Simulation summary

Task: estimate the MACE-MPA-0+D3(BJ) (machine-learned potential) result for LiH₂N [P4̄2₁m].
Answer: volume of the conventional unit cell 59.13 Å³, number of atoms in the cell 8 and volume per atom 7.391 Å³

Q: What does PBEsol give for RbSnF₃ [Pm3̄m]?
A: The volume of the conventional unit cell (5 atoms) is 102.2 Å³.

Task: estimate the PBE result for Sn₃Te₂ [P2₁/m].
Answer: volume of the conventional unit cell 333.4 Å³ and number of formula units Z 2

Task: estimate the r2SCAN result for Pd₆BH₃ [P31m].
Answer: volume of the conventional unit cell 109.4 Å³ and number of formula units Z 1

Q: What does optB88-vdW give for MgZn7S5Se3 [P3m1]?
A: The volume of the conventional unit cell is 353.2 Å³ and the number of formula units Z is 1.

Task: estimate the r2SCAN result for Os₂PtBe [F4̄3m].
Answer: volume of the conventional unit cell 216.5 Å³, number of formula units Z 4 and volume per atom 13.53 Å³

Q: What does LAK give for KTaSe₃ [Pm3̄m]?
A: The volume of the conventional unit cell is 135.2 Å³ and the number of atoms in the cell is 5.

Q: What does PET-MAD-S 1.6 (machine-learned potential) give for Al₅GaSb₆ [P31m]?
A: The volume of the conventional unit cell is 353.3 Å³ and the number of atoms in the cell is 12.

Task: estimate the PBE result for Na4FeBi4As [I4/mmm].
Answer: volume of the conventional unit cell (40 atoms) 1080 Å³

Task: estimate the r2SCAN result for MnAu₂In [Pmmm].
Answer: volume of the conventional unit cell (Z = 1) 72.60 Å³ and volume per atom 18.15 Å³

Q: What does PBEsol give for KSbHf₂O₆ [I4̄2m]?
A: The volume of the conventional unit cell is 261.2 Å³ and the number of formula units Z is 2.

Q: What does r2SCAN give for Pd4Se [P-421c]?
A: The volume of the conventional unit cell (Z = 2) is 158.7 Å³.